Simulation summary

| Formula | Space group | Case | Method | Remark | Result |
|---|---|---|---|---|---|
| HfTi2IrAu2Al3 | Amm2 | - | DFT (r2SCAN) | - | unscreened free-electron (Drude) plasma energy 2.58 eV; lowest principal unscreened plasma frequency 1.96 eV; energy of the lowest plasmon mode 15.60 eV; plasmonic quality factor −ε_1/ε_2 at 633 nm 0.01; solar absorptance at zero transmittance 45 %; T_vis of a 10 nm film 24 % |
| Sc3Zr5N8 | R-3m | fluorine interstitial defect (F_i) | DFT (r2SCAN) | - | binding energy for single-F insertion 0.84 eV; relaxation volume Ω_rel of an interstitial fluorine atom 11.7 Å³; Δμ_tot of the cell upon incorporation of a single F atom 0.00 Bohr magnetons |
| AmS3 | P21/m | - | r2SCAN+rVV10 | - | Fermi-level density of states g(E_F) in the presence of SOC 0.39 per eV per atom |
| triclinic CaSi2O5 | - | lithium incorporated on the calcium sublattice (Li_Ca), lattice site 2i, frac. coords [0.11, 0.53, 0.21] | r2SCAN with HSE06 band edges | further charges may be stable | acceptor level (0/−) above E_v 1.58 eV; acceptor level (0/−) below E_c 5.35 eV |
| zinc-blende gallium(III) antimonide | - | Mn_i migration, 1+ charge state, unpaired electrons: 4 | hybrid DFT (HSE06) | - | 3D migration barrier 0.25 eV |
| Zr2Pd3 | I4/mmm | - | DFT (r2SCAN) | - | V_zz(Zr) 1.56 ×10²¹ V/m²; EFG asymmetry parameter η at the Zr site 0.00; modulus of the zirconium nuclear quadrupole coupling e²Qq/h 6.66 MHz; maximum zirconium nuclear quadrupole resonance (NQR) frequency 2.00 MHz |
| MgBeSe2 | Cm | T = 300 K | DFT (r2SCAN) | - | κ_ph 18 W m-1 K-1; isotopically pure lattice thermal conductivity 20 W m-1 K-1; lattice contribution to the thermal conductivity with 100 nm grains 8.9 W m-1 K-1; phonon thermal diffusivity 11 mm²/s; isochoric volumetric heat capacity 1.68 MJ/(m³ K); anharmonic phonon linewidth as a percentage of phonon frequency (weighted by heat capacity) 0.74 |
| AlBNP | P3m1 | +0.75% equibiaxial strain in (0001) | DFT (r2SCAN) | - | strain energy per atom 1.721 meV atom⁻¹; direction-averaged in-plane stress σ_ip (positive for tension) 3.346 GPa |